| Crystal | Space group | Functional | Result |
|---|---|---|---|
| Ni₂O₇Se₂ | Cm | r2SCAN+U+rVV10 | AFM ordering temperature (TN) 3.9 K; mean-field transition temperature TMF 22 K; Curie–Weiss temperature -29 K; magnon bandwidth W 5.6 meV; max. magnon speed 2.4 km s⁻¹ |
| O₆RhSrY₂ | P2₁/c | r²SCAN | AFM ordering temperature (TN) 9.8 K; mean-field transition temperature TMF 16 K; Curie–Weiss temperature -5.0 K; magnon bandwidth W 11 meV; max. magnon speed 5.4 km s⁻¹; slowest spin-wave velocity vsw 0.92 km s⁻¹ |
| MoO₈RbV₂ | P1̄ | r2SCAN+U | AFM ordering temperature (TN) 20 K; mean-field transition temperature TMF 50 K; Curie–Weiss temperature -5.8 K; magnon bandwidth W 37 meV; max. magnon speed 14 km s⁻¹ |
| CaO₄Tc | I4₁/a | r²SCAN | AFM ordering temperature (TN) 31 K; mean-field transition temperature TMF 49 K; Curie–Weiss temperature -46 K; magnon bandwidth W 29 meV; max. magnon speed 11 km s⁻¹; slowest spin-wave velocity vsw 6.6 km s⁻¹ |
| Cl₆OsRb | R3̄m | r2SCAN+rVV10 | AFM ordering temperature (TN) 85 K; mean-field transition temperature TMF 118 K; Curie–Weiss temperature -123 K; magnon bandwidth W 21 meV; max. magnon speed 12 km s⁻¹; slowest spin-wave velocity vsw 9.2 km s⁻¹ |
| IrPd₂Ti₃ | P4/mmm | r²SCAN | AFM ordering temperature (TN) 125 K; mean-field transition temperature TMF 310 K; Curie–Weiss temperature 240 K; magnon bandwidth W 517 meV |
| CuO₃S | C2/m | r2SCAN+rVV10 | AFM ordering temperature (TN) 86 K; mean-field transition temperature TMF 166 K; Curie–Weiss temperature -75 K; magnon bandwidth W 109 meV; max. magnon speed 26 km s⁻¹; slowest spin-wave velocity vsw 7.4 km s⁻¹ |
| Ca2MnTaO6 | P21/c | r2SCAN+U | AFM ordering temperature (TN) 19 K; mean-field transition temperature TMF 29 K; Curie–Weiss temperature -0.77 K; magnon bandwidth W 6.1 meV; max. magnon speed 2.2 km s⁻¹ |